According to HSE06, α-Al2O3 [R-3c] has a calculated band gap of 8.14 eV. Experiment gives it a band gap of 8.8 eV (α, direct).
At the r2SCAN level, CaYAg2 [P4/mmm] shows an unscreened Drude ħω_p of 5.10 eV, a smallest principal Drude plasma energy ħω_p of 4.79 eV, a lowest plasmon frequency of 10.35 eV, a localized surface plasmon resonance quality factor −ε1/ε2 at 633 nm of 0.64, a solar absorptance of an opaque sample of 35 % and a visible light transmission (VLT) through a 10 nm film of 51 %.
At the r²SCAN+rVV10 level, Co(NH3)6(SeCN)Cl2 [C2/m] shows a main component Vzz of the EFG tensor at C of -3.26 ×10²¹ V/m², a carbon electric field gradient (EFG) asymmetry parameter of 0.04, a main component Vzz of the EFG tensor at Se of 57.7 ×10²¹ V/m² and a selenium electric field gradient (EFG) asymmetry parameter of 0.01.
According to PBEsol+DMFT, RhBiSe [P213] has a maximum long-time d-shell magnetic moment in the paramagnetic phase of 0.000 Bohr magnetons and an instantaneous d-shell moment (maximum over sites) of 1.162 Bohr magnetons.
At the r²SCAN with HSE06 band edges level, Si on N's site in Hf2ON2 [I4/mmm] shows a number of unpaired electrons in the +3 charge state of 0.00, a number of unpaired electrons in the +2 charge state of 1 and a number of unpaired electrons in the +1 charge state of 0.00.
At the r2SCAN level, Sc6C2AsSe3 [C2/m] shows a stiffness matrix element C44 of 89.9 GPa, a stiffness matrix element C55 of 74.3 GPa, a stiffness matrix element C66 of 70.7 GPa, a stiffness matrix element C15 of 2.7 GPa, a stiffness matrix element C25 of -1.8 GPa and a stiffness matrix element C35 of 1.2 GPa.
At the LDA level, Zr2Si [P63/mmc] shows a mean density of states in a window of roughly ±0.2 eV centred on EF of 0.391 states/eV per atom.
At the HISS level, a (001)-cut slab of Sc5Si2Te2 (about 11 Å thick (on the ordered crystal's own axes), with Y for the outermost Sc) shows a mean density of states in a window of roughly ±0.2 eV centred on EF of 0.597 states/eV per atom.
According to r2SCAN, MoCr5Si2 [P-4m2] has a Mo 4d partial density of states at the Fermi level per eV per Mo atom of 0.47, a Cr 3d partial density of states at the Fermi level per eV per Cr atom of 0.73 and a Si 3p partial density of states at the Fermi level per eV per Si atom of 0.11.
At the r2SCAN level, Ca6Pb2N [Fm-3m] shows a Bader partial charge averaged over Ca sites of 1.28 e, a Bader partial charge averaged over Pb sites of -2.57 e and a Bader partial charge averaged over N sites of -2.04 e.
According to r2SCAN, Sr2SnIrO6 [P21/c] has an E_f of -2.11 eV atom⁻¹.
At the r²SCAN+rVV10 level, LaAsTe [P4/nmm] shows a reflectance at 450 nm of 26 %, a reflectance at 550 nm of 20 %, a reflectance at 633 nm of 41 % and a reflectance at 650 nm of 43 %.